Simulation summary

Calculations on Sc3S4 (C2/m, #12) with r2SCAN yield a Sc–neighbour distance averaged over the 6 closest atoms of 2.588 Å.